## SrY<sub>3</sub>S<sub>4</sub> (Cmmm)
DFT-r2SCAN results
T<sub>vis</sub> of a 10 nm film: 85 %
spectral width of the hyperbolic regime: 0.00 eV
mean ε2 over 800–2500 nm (interband only, no Drude term): 7.3